{"formula": "triclinic AgSiF6", "sg": "P-1", "xc": "r2SCAN", "remark": "without LO-TO splitting", "ω_max(Γ) [cm-1]": 811}
{"formula": "Cu2MgMnS4", "sg": "I-42m", "xc": "r2SCAN", "remark": "without LO-TO splitting", "ω_max(Γ) [cm-1]": 343}
{"formula": "tetragonal Ni4CuSn2Sb", "sg": "I4/mmm", "xc": "PBEsol", "remark": "without LO-TO splitting", "ω_max(Γ) [cm-1]": 240}
{"formula": "SrAu2(SO4)4", "sg": "C2/c", "xc": "r2SCAN", "remark": "without LO-TO splitting", "ω_max(Γ) [cm-1]": 1374}